PbSiO4 [P2221] was studied in HSE06, where its volume of the conventional unit cell equals 221.9 Å³ and its number of formula units Z equals 2.
Within HSE06, ZrIn2Zn [I4/mmm] is found to have a volume of the conventional unit cell of 165.9 Å³ and a number of formula units Z of 2.
Within PBEsol, V [Fm-3m] is found to have a volume of the conventional unit cell of 53.58 Å³, a number of atoms in the cell of 4 and a volume per atom of 13.40 Å³.
Within r2SCAN, Cs2CuRhF6 [P-3m1] is found to have a volume of the conventional unit cell (10 atoms) of 184.4 Å³.
Within r2SCAN, La2V3O9 [P4/mmm] is found to have a volume of the conventional unit cell of 167.7 Å³ and a number of formula units Z of 1.
Within r²SCAN+rVV10, Ba2PdAg3Bi4 [P-4m2] is found to have a volume of the conventional unit cell (Z = 1) of 281.4 Å³.
Within PET-OMat-S (machine-learned potential), MgHf3N [Pm-3m] is found to have a volume of the conventional unit cell (5 atoms) of 89.00 Å³ and a volume per atom of 17.80 Å³.
C16H15 [P-1] was studied in r²SCAN+rVV10, where its volume of the conventional unit cell (Z = 2) equals 535.1 Å³.